Formula, Symmetry, System, Method, Remark, Result
CuFeP2O8, "P2_1/m, No. 11", -, r²SCAN+U, -, formation energy relative to the convex hull 90 meV per atom; calculated density 3.56 g cm⁻³
hexagonal Ta4AlC3(0001) on top of orthorhombic SrSnO3(001), -, -, r²SCAN+rVV10, -, d_min (film–substrate) 2.05 Å; interfacial dipole shift 0.93 eV
ordered Hf0.25Zr0.75Se1.5Te0.5, "P3m1, No. 156", "neutral native tellurium interstitial (Te_i), 36-atom supercell", r²SCAN+D3(BJ), -, max. displacement of host atoms 0.604 Å
U4K3O12, "R-3m, No. 166", -, r²SCAN+U shifted to the HSE06 gap, -, photon energy at which the direct absorption coefficient reaches 1 μm⁻¹ 4.49 eV; computed onset energy in excess of the band gap Eg 1.58 eV; photon energy at which the direct absorption coefficient reaches 10 μm⁻¹ 4.62 eV; direct-transition absorption coefficient α(589 nm) 0.00 per μm; ideal solar conversion efficiency of a 0.5 micron thick PV cell without phonon-assisted absorption 0.4 %
Si(111)/NiSi2(111) heterointerface of type B with Ge atoms occupying Si sites, -, 1.95 x 10^14 cm^-2, HSE06, an idealized interface; the same calculation in r2SCAN failed its lab check, electron Schottky barrier height 0.85 eV; ΦBp 0.30 eV
NiCu2W, "P4/mmm, No. 123", -, PET-OMat-S (machine-learned potential), -, atomic volume 12.8 A^3/atom
KNaCmNbO5, P4/nmm, -, r2SCAN, -, formation energy relative to the convex hull 0.0 meV per atom; atomization energy per atom 5.78 eV per atom; calculated density 5.95 g cm⁻³; total magnetic moment 0.00 μB per formula unit; formation energy per atom including spin-orbit coupling -2.839 eV per atom
Rb2KNbOF5, I4mm, -, r2SCAN, -, principal component of the electric field gradient at the rubidium site 1.31 ×10²¹ V/m²; asymmetry parameter of the electric field gradient at Rb 0.47; absolute value of eQV_zz/h at the rubidium nucleus 4.24 MHz; highest NQR transition frequency for Rb 2.20 MHz; principal component of the electric field gradient at the potassium site -0.46 ×10²¹ V/m²; asymmetry parameter of the electric field gradient at K 0.00
Pt8Ni2Fe, "C2/m, No. 12", -, r2SCAN, -, calculated density 18.2 g cm⁻³
Au2RuSc3, "P4/mmm, No. 123", -, r2SCAN, -, principal component of the electric field gradient at the ruthenium site 6.27 ×10²¹ V/m²; asymmetry parameter of the electric field gradient at Ru 0.00; absolute value of eQV_zz/h at the ruthenium nucleus 69.7 MHz; highest NQR transition frequency for Ru 20.9 MHz
rock-salt CaS, Fm-3m, Mn on Ca's site, HSE06, -, charge-state transition level (+/0) referenced to the VBM 0.28 eV; charge-state transition level (+/0) under the CBM 3.14 eV
GaTi4Se8, R-3m, -, r2SCAN, -, net magnetic moment μ 0.03 μB/atom